Simulation summary

[DFT (PBEsol)] In3Au2Sb2P3 (Cm, No. 8): unit-cell volume = 427.8 Å³, number of formula units Z = 2
[DFT (PBEsol)] AmI3 (P63/m): unit cell volume (8 atoms) = 289.1 Å³, volume per atom = 36.14 Å³
[DFT (r2SCAN)] BaPtP (P213, No. 198): cell volume (12 atoms) = 283.2 Å³, volume per atom = 23.60 Å³
[DFT (r2SCAN)] Ga2Al2PSb2As (C2, No. 5): volume of the conventional unit cell = 401.3 Å³, number of atoms in the cell = 16
[DFT (PBEsol)] Ga2AlN2As (P3m1, No. 156): conventional cell volume (12 atoms) = 171.4 Å³
[DFT (r2SCAN)] Cu6TiWS8 (F-43m, No. 216): unit-cell volume (Z = 4) = 1285 Å³
[DFT (PBEsol)] Fe7Ir (I4/mmm, No. 139): conventional cell volume (16 atoms) = 184.8 Å³, volume per atom = 11.55 Å³
[r²SCAN+D3(BJ)] In2Sb2S3Se3 (R3m, No. 160): unit cell volume (hexagonal axes) = 744.1 Å³, number of formula units Z = 3, volume per atom = 24.80 Å³
[PET-OMat-S (machine-learned potential)] HfC (P3m1): conventional cell volume = 98.19 Å³, number of formula units Z = 3
[r²SCAN0] Ba35ZnO36 (P3m1, No. 156): unit cell volume = 1458 Å³, number of atoms in the cell = 72
[DFT (PBE)] ThIr3 (Pm-3m, No. 221): unit cell volume (4 atoms) = 71.56 Å³
[r²SCAN+D4] MoTeSe (P-3m1, No. 164): conventional cell volume (Z = 2) = 139.5 Å³
[DFT (r2SCAN)] ZrTiSi4 (Pmma, No. 51): unit cell volume = 185.4 Å³, number of formula units Z = 2, volume per atom = 15.45 Å³
[DFT (r2SCAN)] ZrNb3CN3 (P3m1, No. 156): volume of the conventional unit cell (Z = 1) = 88.82 Å³
[DFT (PBEsol)] AgLiTe (Pnma): volume of the unit cell = 254.0 Å³, number of atoms in the cell = 12
[vdW-DF-C09] Sr4O3 (P-43m, No. 215): unit cell volume (Z = 1) = 178.4 Å³, volume per atom = 25.48 Å³
[DFT (PBEsol)] half-Heusler MgPtSb: conventional cell volume = 247.2 Å³, number of atoms in the cell = 12
[MACE-MPA-0 (machine-learned potential)] BaPdAgIn (R3m, No. 160): unit cell volume (hexagonal axes, 12 atoms) = 339.3 Å³
[DFT (PBE)] Pt (Fm-3m, No. 225): cell volume = 62.27 Å³, number of atoms in the cell = 4
[hybrid DFT (HSE06)] CsKLi2ZrS4 (P2, No. 3): volume of the unit cell = 255.2 Å³, number of formula units Z = 1
[r²SCAN+rVV10] Cs2Li2PuTe4 (C2/m, No. 12): cell volume V = 635.6 Å³, number of formula units Z = 2, volume per atom = 35.31 Å³
[AM05] CuAu2Te4 (C2/m, No. 12): volume of the conventional unit cell (14 atoms) = 338.6 Å³, volume per atom = 24.19 Å³
[SevenNet-l3i5 (machine-learned potential)] Ag3Cu3Sn2 (Pmm2, No. 25): unit cell volume = 136.7 Å³, number of atoms in the cell = 8
[BEEF-vdW] Sr3Ca3RhPd2 (P-62m, No. 189): conventional cell volume (9 atoms) = 269.3 Å³, volume per atom = 29.92 Å³
[MACE-MPA-0 (machine-learned potential)] Tl2InN3O6 (C2): unit cell volume = 428.9 Å³, number of formula units Z = 2
[PET-OMAD-S (machine-learned potential)] Cs2Ag2Br3Cl3 (Fmm2): cell volume = 1166 Å³, number of formula units Z = 4
[DFT (PBEsol)] NbWB2 (Pmc21, No. 26): cell volume = 85.64 Å³, number of formula units Z = 2
[DFT (PBEsol)] ZnCdSiGeO6 (R3, No. 146): unit cell volume (hexagonal axes, 30 atoms) = 283.8 Å³
[DFT (PBEsol)] Zr3TiPd12 (P-3m1): volume of the unit cell = 245.7 Å³, number of formula units Z = 1
[TPSS] 4H-Au: volume of the unit cell = 69.83 Å³, number of atoms in the cell = 4
[rev-vdW-DF2] TaSn3Se8 (P3m1): cell volume V (Z = 1) = 305.4 Å³, volume per atom = 25.45 Å³
[hybrid DFT (HSE06)] HfTi3CN3 (Pm-3m): cell volume = 80.87 Å³, number of formula units Z = 1